DFT results

BaCa$_3$ZnTe$_5$ in #8 by PBEsol -> conduction-band effective mass 0.88 m_0
ZnRh$_2$Se$_4$ in #227, Zn$_{\mathrm{Rh}}$ by r2SCAN with HSE06 band edges (remark: further charges may be stable) -> charge-state transition level (0/-) referenced to the VBM 0.52 eV, charge-state transition level (0/-) under the CBM 0.81 eV
Ag2CdI2Br2 in Pmn21 by r2SCAN+rVV10 -> principal component of the electric field gradient at the silver site -1.72 ×10²¹ V/m², quadrupole asymmetry parameter for silver 0.99, principal component of the electric field gradient at the cadmium site 1.63 ×10²¹ V/m², quadrupole asymmetry parameter for cadmium 0.85, principal component of the electric field gradient at the bromine site -16.4 ×10²¹ V/m², quadrupole asymmetry parameter for bromine 0.78
UON in #62 by r2SCAN -> effective mass of electrons along the crystallographic b axis 3.5 m_0, electron m* (∥ a) 8.6 m_0, electron m* (∥ c) 17 m_0
Ba$_2$RuZnN in #123 by r2SCAN+rVV10 -> principal component of the electric field gradient at the nitrogen site -5.51 ×10²¹ V/m², quadrupole asymmetry parameter for nitrogen 0.00, N quadrupolar coupling magnitude 2.72 MHz, N NQR frequency ν$_{NQR}$ (highest line) 2.04 MHz
Ti2Ta5 in I4/mmm by PET-OMAD-S (machine-learned potential) -> V/N 17.3 Å³/atom
Zr$_3$P$_2$O$_3$ in #63 by PBEsol (remark: doubtful: the gap is so narrow that the bands may be inverted) -> directionally averaged hole effective mass (harmonic mean) 1.637 m_0
YPt2B2C in I4/mmm, -1% uniaxial strain along [001] by PET-OMat-S (machine-learned potential) -> V/N 12.9 Å³/atom
ZrV$_2$Ga$_4$ in #139 by r2SCAN -> bulk modulus B$_0$ 125 GPa
BaPtZnAl2 in I4mm by r2SCAN -> D(E) averaged from about 0.2 eV below to about 0.2 eV above E$_F$ 0.621 states/eV per atom, direction-averaged Drude plasma frequency 4.940 eV, bare in-plane plasma frequency ω$_p$,ab 5.407 eV, ħω_p,c 3.841 eV, direction-averaged ρλ 11.61 10⁻¹⁶ Ω m², basal-plane ρλ 9.623 10⁻¹⁶ Ω m²
Sc$_2$MgZn$_5$ in #38 by r2SCAN -> minimum magnesium–zinc bond distance d$_{min}$ 2.68 Å, shortest Zn–Zn distance 2.68 Å, minimum scandium–zinc bond distance d$_{min}$ 2.82 Å
HfZrMoO$_6$ in #1 by PBEsol -> maximum local spin moment 1.626 μ_B
Cu$_3$Au(111) on rock salt-type MgO(110) by r2SCAN+rVV10 with HSE06 band edges -> Schottky barrier Φ$_n$ 3.19 eV
Co$_2$GeF$_8$ in #2 by r2SCAN+U -> stiffness matrix element C$_{45}$ 6.2 GPa, stiffness matrix element C$_{46}$ 8.9 GPa, stiffness matrix element C$_{56}$ -3.4 GPa
Sr$_2$CuZn$_7$ in #115 by r2SCAN -> minimum copper–zinc bond distance d$_{min}$ 2.50 Å, shortest Zn–Zn distance 2.50 Å, minimum strontium–copper bond distance d$_{min}$ 3.35 Å
MoSe2 in P-6m2 by r2SCAN+rVV10 -> average Bader volume per Mo atom 13.8 Å³, average Bader volume per Se atom 25.0 Å³